DFT results

Crystal & Symmetry & Theory & Remark & Result \\
\hline
Sr2SbBr & I41/amd & DFT (PBEsol) & - & unit cell volume 559.0 Å³; number of atoms in the cell 16; volume per atom 34.94 Å³ \\
Ga3 Pt1 Ru2 & P4/mmm & SevenNet-0 (machine-learned potential) & - & unit cell volume 87.00 Å³; number of atoms in the cell 6 \\
H6 Rb2 Si1 & Fm-3m & PET-OMAD-S (machine-learned potential) & - & unit cell volume 512.8 Å³; number of atoms in the cell 36 \\
SrRuN2 & P4/nmm & PET-MAD-S 1.6 (machine-learned potential) & - & unit cell volume 116.0 Å³; number of atoms in the cell 8; volume per atom 14.50 Å³ \\
α-cristobalite GeO2 & P41212 & DFT (PBEsol) & - & unit cell volume 178.5 Å³; number of atoms in the cell 12 \\
pyrite-type platinum diantimonide & Pa-3 & revPBE+D3 & - & unit cell volume (12 atoms) 266.4 Å³ \\
Mg2 N2 Ni1 & R-3m & r²SCAN+rVV10 & - & unit cell volume (hexagonal axes, Z = 3) 198.5 Å³; volume per atom 13.23 Å³ \\
orthorhombic nickel monosilicide & Pnma & GFN1-xTB (tight binding) & doubtful: it relaxed to a cell whose proportions differ from the given one's by over 8% & unit cell volume (Z = 4) 111.5 Å³ \\
H1 Mg1 Sb1 Sr1 & P3m1 & MACE-MPA-0 (machine-learned potential) & - & unit cell volume 92.60 Å³; number of formula units Z 1 \\
Si2 Sn1 Zr5 & I4/mcm & DFT (PBEsol) & - & unit cell volume 633.3 Å³; number of formula units Z 4 \\
Hg2 Mg1 Sr1 & Fm-3m & DFT (PBEsol) & - & unit cell volume (Z = 4) 401.8 Å³; volume per atom 25.11 Å³ \\
HfAuIn & Cmcm & DFT (PBEsol) & - & unit cell volume 252.6 Å³; number of atoms in the cell 12 \\